First-principles data

formula & space group & functional & computed energy band gap [eV] \\
\hline
Hf2FeSi & Pmmn & TM & 0.00 \\